O as an interstitial at the interface of NiSi0.5Ge0.5(10-1) on Si0.5Ge0.5(111), 1.88×10¹⁴ per cm² | DFT-r2SCAN (remark: another sort of site lies lower; an idealized interface; this method failed its lab check) | energy of an interstitial in bulk Si0.5Ge0.5 relative to the main interface site 0.58 eV | interfacial interstitial energy relative to the main interface site 0.00 eV | energy of an interstitial in bulk NiSi0.5Ge0.5 relative to the main interface site 3.32 eV | dopant energy on the Ni sublattice deep inside NiSi0.5Ge0.5, relative to the primary interface site 2.21 eV
C substituting for Ge at the Al(001)/Ge(001) interface, 1.55×10¹⁴ per cm² | DFT-r2SCAN (remark: another sort of site lies lower; an idealized interface; this method failed its lab check) | ΔE vs. main interface site (Ge site, Ge interior) 0.99 eV | energy for Ge-site substitution in the sixth atomic plane of Ge with respect to the main interfacial site 0.97 eV | energy for Ge-site substitution in the third atomic layer of Ge with respect to the main interfacial site 0.81 eV | E_rel (substitutional, Ge atomic layer 2, main interface site = 0) 0.78 eV | energy on the substitutional site in the first atomic layer of Ge relative to the main interface site 0.23 eV | relative energy of the impurity substituting for Ge at the interface, referenced to the main interface site 0.00 eV
interstitial H at the TiGe2(010)/Ge(001) interface, 1.24×10¹⁴ per cm² | DFT-HSE06 (remark: another sort of site lies lower; the contact is strongly strained; an idealized interface; the same calculation in r2SCAN failed its lab check) | interstitial energy in the germanium interior with respect to the main interface site 1.71 eV | energy with respect to the main interfacial site when replacing germanium in the first atomic layer of TiGe2 -0.28 eV | interfacial interstitial energy relative to the main interface site 0.00 eV | energy of an interstitial in bulk TiGe2 relative to the main interface site 0.41 eV
N-on-Ge or N-on-Si substitutional defect at the interface of SiO2 on (001) Si0.5Ge0.5, 1.62×10¹⁴ per cm² | DFT-r2SCAN (remark: another sort of site lies lower; energies inside the oxide are probably several eV too high; a lone dopant may differ; an idealized interface; this method failed its lab check) | energy of an interstitial in bulk Si0.5Ge0.5 relative to the main interface site 0.79 eV | dopant energy on the Ge sublattice deep inside Si0.5Ge0.5, relative to the primary interface site 1.53 eV | substitutional impurity energy on the germanium site in the sixth atomic plane of Si0.5Ge0.5, referenced to the principal interface site 1.46 eV | energy relative to the main interface site (Si site, third atomic layer of Si0.5Ge0.5) 1.34 eV | substitutional impurity energy on the silicon site in the second atomic plane of Si0.5Ge0.5, referenced to the principal interface site 0.26 eV | substitutional impurity energy on the germanium site in the second atomic plane of Si0.5Ge0.5, referenced to the principal interface site 0.00 eV
P in place of N at the interface of Al0.25Ga0.75N on GaN(0001), 2.85×10¹⁴ per cm² | DFT-r2SCAN | dopant energy on the N sublattice deep inside GaN, relative to the primary interface site 0.02 eV | substitutional impurity energy on the nitrogen site in the sixth atomic plane of GaN, referenced to the principal interface site 0.02 eV | energy on the N site in the fourth atomic layer of GaN relative to the main interface site 0.00 eV | substitutional impurity energy on the nitrogen site in the second atomic plane of GaN, referenced to the principal interface site 0.01 eV | energy with respect to the main interfacial site when replacing nitrogen in the first atomic layer of Al0.25Ga0.75N 0.10 eV | dopant energy on the N sublattice deep inside Al0.25Ga0.75N, relative to the primary interface site 0.35 eV
interfacial phosphorus impurity on silicon lattice sites, NiSi2(110) on Si(110), 1.59×10¹⁴ per cm² | DFT-r2SCAN (remark: a nearly equal site gives another shift; an idealized interface; this method failed its lab check) | ΔE vs. main interface site (Si site, Si interior) 0.52 eV | ΔE vs. main interface site (Si site, atomic layer 5 of Si) 0.44 eV | energy for Si-site substitution in the third atomic layer of Si with respect to the main interfacial site 0.28 eV | E_rel (substitutional, Si atomic layer 2, main interface site = 0) 0.00 eV | energy on the substitutional site in the first atomic layer of Si relative to the main interface site 0.09 eV | dopant energy on the Si sublattice deep inside NiSi2, relative to the primary interface site 0.81 eV
Y in place of Ti at the interface of TiSi(101) on Si(001), 1.69×10¹⁴ per cm² | DFT-r2SCAN (remark: another sort of site lies lower; an idealized interface; this method failed its lab check) | interstitial energy in the silicon interior with respect to the main interface site 3.33 eV | energy on the substitutional site in the first atomic layer of Si relative to the main interface site -0.14 eV | energy with respect to the main interfacial site when replacing titanium in the first atomic layer of TiSi 0.00 eV | substitutional impurity energy on the titanium site in the second atomic plane of TiSi, referenced to the principal interface site 0.83 eV | energy relative to the main interface site (Ti site, third atomic layer of TiSi) 0.25 eV | dopant energy on the Ti sublattice deep inside TiSi, relative to the primary interface site 0.39 eV
aluminum contact on germanium, Al(001) on Ge(001), with interstitial fluorine at the interface, 1.55×10¹⁴ per cm² | DFT-HSE06 (remark: another sort of site lies lower; a lone dopant may differ; an idealized interface; the same calculation in r2SCAN failed its lab check) | interstitial energy in the germanium interior with respect to the main interface site 1.92 eV | interfacial interstitial energy relative to the main interface site 0.00 eV | relative energy of the impurity substituting for Al at the interface, referenced to the main interface site -0.10 eV | interstitial energy in the aluminum interior with respect to the main interface site 0.97 eV